With r2SCAN, we obtain for HfY (space group P6̄m2) a partial DOS of Y 4d states at EF per eV and Y atom of 1.09 and a partial DOS of Hf 5d states at EF per eV and Hf atom of 1.25. Calculations on Ga₃OsSc₄ (space group P4/mmm) with r2SCAN yield a partial DOS of Sc 3d states at EF per eV and Sc atom of 0.46, a partial DOS of Os 5d states at EF per eV and Os atom of 0.094, a partial DOS of Ga 4s states at EF per eV and Ga atom of 0.032 and a partial DOS of Ga 4p states at EF per eV and Ga atom of 0.17. With r2SCAN, we obtain for Mn₂TiHf (space group P4/mmm) a partial DOS of Hf 5d states at EF per eV and Hf atom of 0.83, a partial DOS of Ti 3d states at EF per eV and Ti atom of 1.05 and a partial DOS of Mn 3d states at EF per eV and Mn atom of 0.88. Calculations on Mg₄Y₃S₈ (space group C2/m) with r2SCAN yield a partial DOS of Y 4d states at EF per eV and Y atom of 0.62 and a partial DOS of S 3p states at EF per eV and S atom of 0.019. With r2SCAN, we obtain for La₃S₅ (space group P6₃/mcm) a partial DOS of La 5d states at EF per eV and La atom of 0.009, a partial DOS of La 4f states at EF per eV and La atom of 0.008 and a partial DOS of S 3p states at EF per eV and S atom of 0.085. With r2SCAN, we obtain for BiAuPd (space group Cmcm) a partial DOS of Pd 4d states at EF per eV and Pd atom of 0.18, a partial DOS of Au 5d states at EF per eV and Au atom of 0.060, a partial DOS of Bi 6s states at EF per eV and Bi atom of 0.042 and a partial DOS of Bi 6p states at EF per eV and Bi atom of 0.43. Calculations on ZnRu₃ (space group P6̄m2) with r2SCAN yield a partial DOS of Ru 4d states at EF per eV and Ru atom of 0.56 and a partial DOS of Zn 3d states at EF per eV and Zn atom of 0.014. Calculations on In₁₄Ru₅Y₁₆ (space group P2/m) with r2SCAN yield a partial DOS of Y 4d states at EF per eV and Y atom of 0.62, a partial DOS of Ru 4d states at EF per eV and Ru atom of 0.51, a partial DOS of In 5s states at EF per eV and In atom of 0.029 and a partial DOS of In 5p states at EF per eV and In atom of 0.42. Calculations on CoSc₂La (space group P4/mmm) with r2SCAN yield a partial DOS of La 5d states at EF per eV and La atom of 1.49, a partial DOS of La 4f states at EF per eV and La atom of 0.17, a partial DOS of Sc 3d states at EF per eV and Sc atom of 0.56 and a partial DOS of Co 3d states at EF per eV and Co atom of 0.15. Calculations on La2AgZn3Al4 (space group P-4m2) with r2SCAN yield a partial DOS of La 5d states at EF per eV and La atom of 0.71, a partial DOS of La 4f states at EF per eV and La atom of 0.069, a partial DOS of Ag 4d states at EF per eV and Ag atom of 0.066, a partial DOS of Zn 3d states at EF per eV and Zn atom of 0.013 and a partial DOS of Al 3p states at EF per eV and Al atom of 0.32. With r2SCAN, we obtain for Rh₂Ni₉Co (space group P4/mmm) a partial DOS of Co 3d states at EF per eV and Co atom of 0.80, a partial DOS of Ni 3d states at EF per eV and Ni atom of 0.94 and a partial DOS of Rh 4d states at EF per eV and Rh atom of 0.91. Calculations on In₄Ni₂MgSr (space group Amm2) with r2SCAN yield a partial DOS of Sr 4d states at EF per eV and Sr atom of 0.31, a partial DOS of Ni 3d states at EF per eV and Ni atom of 0.44, a partial DOS of In 5s states at EF per eV and In atom of 0.045 and a partial DOS of In 5p states at EF per eV and In atom of 0.35. With r²SCAN+rVV10, we obtain for Tl12PoS5 (space group C2/m) a partial DOS of Tl 6s states at EF per eV and Tl atom of 0.011, a partial DOS of Tl 6p states at EF per eV and Tl atom of 0.035, a partial DOS of Po 6p states at EF per eV and Po atom of 0.029 and a partial DOS of S 3p states at EF per eV and S atom of 0.029. With r2SCAN, we obtain for In₄Ti₂Mg (space group I4/mmm) a partial DOS of Ti 3d states at EF per eV and Ti atom of 0.74, a partial DOS of In 5s states at EF per eV and In atom of 0.031 and a partial DOS of In 5p states at EF per eV and In atom of 0.17. With r2SCAN, we obtain for CaFe2Si2 (space group I4/mmm) a partial DOS of Ca 3d states at EF per eV and Ca atom of 0.17, a partial DOS of Fe 3d states at EF per eV and Fe atom of 0.59 and a partial DOS of Si 3p states at EF per eV and Si atom of 0.15. Calculations on IrCeRa₂O₆ (space group Fm3̄m) with r2SCAN yield a partial DOS of Ra 6d states at EF per eV and Ra atom of 0.051, a partial DOS of Ce 5d states at EF per eV and Ce atom of 0.051, a partial DOS of Ce 4f states at EF per eV and Ce atom of 0.48, a partial DOS of Ir 5d states at EF per eV and Ir atom of 2.15 and a partial DOS of O 2p states at EF per eV and O atom of 0.20.